| crystal | symmetry | case | theory | result | experiment |
|---|---|---|---|---|---|
| CrLa2MgO6 | #148 | - | r2SCAN | DOS within ~0.2 eV of E_F 0.509 states/eV per atom; spin polarisation in the vicinity of the Fermi level 100 %; largest local magnetic moment (spin contribution) 2.040 μ_B | - |
| F5O2Pd | #1 | +2.4% strain along [001], no Poisson relaxation | r²SCAN+D3(BJ) | DOS within ~0.2 eV of E_F 0.702 states/eV per atom; strain energy E_s 0.497 meV per atom; uniaxial stress (+ tensile, − compressive) 1.190 GPa | - |
| L12 Fe3Pt | Pm-3m | -1.2% biaxial strain in the (110) plane | r2SCAN | DOS within ~0.2 eV of E_F 0.831 states/eV per atom; mean Fermi speed 3.237 10⁵ m/s; spin polarisation in the vicinity of the Fermi level -74.80 %; largest local magnetic moment (spin contribution) 3.102 μ_B; strain energy E_s -1.553 meV per atom; ⟨σ_∥⟩ (tension positive) 0.506 GPa | unstrained Fe3Pt (ordered fcc, Pm-3m): ordered moment 2.7 μB (for Fe) |
| Mo3Ta | #12 | (100) slab, thickness t = 6.3 Å | HSE06 | DOS within ~0.2 eV of E_F 0.684 states/eV per atom | - |
| IrIn2 | I4/mcm | (100) surface, 12.8 Å film | HSE06 | DOS within ~0.2 eV of E_F 0.364 states/eV per atom | - |
| Al3Cu2Ru | #123 | - | HSE06 | DOS within ~0.2 eV of E_F 0.140 states/eV per atom | - |
| 1T-NbS2 | - | [0001] axis strained uniaxially by -1.5% | r²SCAN+D3(BJ) | DOS within ~0.2 eV of E_F 0.604 states/eV per atom; mean Fermi speed 4.519 10⁵ m/s | - |
| ZnHg2SSe2 | P3m1 | at 1.5 GPa | PBEsol | DOS within ~0.2 eV of E_F 0.418 states/eV per atom | - |
| Pd3InSnBi | R3 | - | OFR2 | DOS within ~0.2 eV of E_F 0.384 states/eV per atom | - |
| AuCu | R-3m | (10-10) surface, 12.2 Å film | BLYP | DOS within ~0.2 eV of E_F 0.279 states/eV per atom | - |
| P2ScZr | #166 | [0001] axis strained uniaxially by +2.4% | SG4 | DOS within ~0.2 eV of E_F 0.377 states/eV per atom; mean Fermi speed 6.299 10⁵ m/s; strain energy E_s 4.084 meV per atom; uniaxial stress (+ tensile, − compressive) 3.164 GPa | - |
| AlHfIn2 | #119 | - | optB88-vdW | DOS within ~0.2 eV of E_F 0.342 states/eV per atom; mean Fermi speed 6.635 10⁵ m/s | - |